Simulation summary

According to r²SCAN with HSE06 band edges, the point defect S$_{P}$ in trigonal AlSiP [P3m1] (Wyckoff 1b, x = 1/3, y = 2/3, z = 0.09, at the chemical potential limit most favourable to the defect) has a formation energy with Fermi level at valence band top (charge +1) of -0.73 eV and a formation energy with Fermi level at valence band top (charge 0) of 0.88 eV. According to SG4, hR24-tungsten triboride has a density of states within about 0.2 eV of the Fermi level of 0.096 states/eV per atom, a shear modulus (Hill average) of 249.5 GPa, a Young's modulus (Hill average) of 587.7 GPa, an elastic constant C11 of 657.0 GPa, an elastic constant C12 of 110.7 GPa and an elastic constant C13 of 182.5 GPa. According to r²SCAN shifted to the HSE06 gap, monoclinic Na$_{2}$Cu(SO$_{4}$)$_{2}$·2H$_{2}$O [P2$_{1}$/c] has a refractive index at 589 nm (at 24° from a) of 1.55, a refractive index at 589 nm (along b) of 1.58 and a refractive index at 589 nm (at 43° from c) of 1.62. Measurements on Na2Cu(SO4)2·2H2O (P21/c) find a refractive index of 1.578 (kroehnkite, at 589 nm, single listed value). According to r2SCAN meta-GGA, cubic intermetallic Pd$_{3}$In$_{8}$Ga [Pm$\bar{3}$m] has a shear modulus of 27.2 GPa, a Young's modulus of 72.8 GPa, a Poisson ratio of 0.34, a density of 8.11 g/cm³, a hydrostatic bulk modulus of 75.9 GPa and a universal anisotropy index of 0.06. According to r2SCAN meta-GGA, rhombohedral CdPbF$_{6}$ (cadmium lead fluoride) [R$\bar{3}$] has a lattice constant a of 5.311 Å, a lattice constant c of 15.33 Å, a density of 5.767 g/cm³ and a mean distance to the nearest neighbour of 2.095 Å. According to r2SCAN meta-GGA, an isolated Si impurity in orthorhombic WFeB (tungsten iron boride) [Pnma] (remark: it replaces B) has a heat of solution at saturation of 1.19 eV and a change of volume of 7.1 Å³ per solute atom. At the r2SCAN meta-GGA level, tetragonal U$_{2}$SbO$_{2}$ [I4/mmm] shows a states at the Fermi level of 0.73 per eV per atom. According to r2SCAN meta-GGA, La2ZnTi3O10 [I-4m2] (remark: signs depend on the cell's orientation) has a second-harmonic coefficient (d31) of 0.40 pm/V. According to r2SCAN meta-GGA, Y2Pd2Pb [P4/mbm] has an electrons per atom (filled shells, Y 4d) of 1.9, a band centre from the Fermi level (filled shells, Y 4d) of -2.50 eV, an electrons per atom (filled shells, Pd 4d) of 9.3, a band centre from the Fermi level (filled shells, Pd 4d) of -3.42 eV, an electrons per atom (filled shells, Pb 6s) of 1.5 and a band centre from the Fermi level (filled shells, Pb 6s) of -8.95 eV. According to r2SCAN meta-GGA, monoclinic RbC$_{4}$N$_{5}$ [P2$_{1}$/c] has a mean Bader charge (Rb) of 0.91 e, a mean Bader charge (C) of 0.79 e and a mean Bader charge (N) of -0.81 e. At the r2SCAN meta-GGA level, a configurationally random alloy of SrSi$_{0.625}$Ge$_{0.375}$O$_{3}$ [C2/c] shows a mixing energy of 2.7 meV/atom, an interaction parameter of 0.058 eV per shared site, a density of 3.91 g/cm³ and a volume above Vegard's law of 0.0 %. According to r2SCAN meta-GGA, Y2Ru2Al [Immm] has an elastic constant (C11) of 145 GPa, an elastic constant (C12) of 122 GPa, an elastic constant (C13) of 75.7 GPa, an elastic constant (C22) of 193 GPa, an elastic constant (C23) of 77.7 GPa and an elastic constant (C33) of 154 GPa. According to HSE06 hybrid DFT, the P$_{C}$–S$_{C}$ pair in cubic carbon [Fd$\bar{3}$m] (remark: shallow levels aren't counted) has a lowest stable charge of -2 e. According to DFT (PBEsol), tetragonal ordered BeS$_{0.5}$Se$_{0.5}$ [I$\bar{4}$2d] (at p = 5 GPa) has a lowest optical phonon at the zone centre (negative if imaginary) of 154.8 cm⁻¹, a mean lattice thermal conductivity at 300 K of 72.35 W/(m K), a lattice thermal conductivity across the c axis at 300 K of 71.50 W/(m K), a lattice thermal conductivity along the c axis at 300 K of 74.06 W/(m K) and a mean lattice thermal conductivity at 300 K with a single isotope of each element of 96.32 W/(m K). At the r²SCAN+rVV10 level, hexagonal Y$_{6}$CrTe$_{2}$ (yttrium chromium telluride) [P$\bar{6}$2m] shows a states at the Fermi level per eV per atom of its element (Y 4d) of 0.74, a states at the Fermi level per eV per atom of its element (Cr 3d) of 0.26, a states at the Fermi level per eV per atom of its element (Te 5s) of 0.006 and a states at the Fermi level per eV per atom of its element (Te 5p) of 0.053. At the r2SCAN meta-GGA level, monoclinic Li$_{5}$ReO$_{6}$ (lithium rhenium oxide) [C2/m] (calculated at 300 K) shows a lattice thermal conductivity (a) of 3.8 W/(m K), a lattice thermal conductivity (b) of 3.6 W/(m K) and a lattice thermal conductivity (c) of 3.2 W/(m K). At the r2SCAN meta-GGA level, orthorhombic Cu$_{3}$AuGe (copper gold germanide) [Cmcm] shows an electrons per atom (filled shells, Ge 4p) of 3.4 and a band centre from the Fermi level (filled shells, Ge 4p) of -4.29 eV. At the r2SCAN meta-GGA level, tetragonal TiVC (titanium vanadium carbide) [I$\bar{4}$2d] shows an absorption of a small sphere in water (400 to 700 nm) of 14 μm²/μm³ and an absorption of a small sphere in water (700 to 1350 nm) of 5.2 μm²/μm³. According to r2SCAN meta-GGA, orthorhombic intermetallic Cu$_{6}$Au$_{5}$Ga [Cmmm] has an electrons per atom (filled shells, Ga 4p) of 2.7 and a band centre from the Fermi level (filled shells, Ga 4p) of -4.20 eV. At the DFT (PBEsol) level, orthorhombic Cd$_{3}$STe$_{2}$ [Cmc2$_{1}$] (in the Hg$_{3}$STe$_{2}$ lattice) shows a calculated smallest direct gap of 0.732 eV. At the r2SCAN meta-GGA level, the neutral point defect Cu$_{i}$ in hexagonal NbCuSe$_{2}$ (niobium copper selenide) [P6$_{3}$mc] (32 atoms per supercell) shows a density of states within about 0.4 eV of the Fermi level of 0.240 states/eV per atom. According to HSE06 hybrid DFT, tetragonal CuHg$_{2}$AlS$_{4}$ (copper mercury aluminum sulfide) [I$\bar{4}$2m] has a density of 5.829 g/cm³, a mean distance to the nearest neighbour of 2.355 Å, a lattice constant a of 5.597 Å, a lattice constant c of 11.27 Å and a mean distance from the Cu site to its 4 nearest neighbours of 2.368 Å. At the PET-MAD-S 1.6 (machine-learned potential) level, trigonal In$_{3}$Ga$_{3}$Sb$_{2}$As$_{4}$ [P3m1] shows an elastic constant C44 of 23.27 GPa, a Poisson's ratio (Hill average) of 0.278, a Vickers hardness (empirical estimate) of 4.119 GPa, a longitudinal speed of sound in a polycrystal of 4.025 km/s, a transverse speed of sound in a polycrystal of 2.231 km/s and an elastic Debye temperature of 244.6 K. At the r2SCAN meta-GGA level, PbPa2O6 [P-3m1] shows an energy above hull of 0.0 meV/atom, a cohesive energy of 6.94 eV/atom, a density of 9.88 g/cm³ and a formation energy with spin-orbit coupling of -3.294 eV/atom.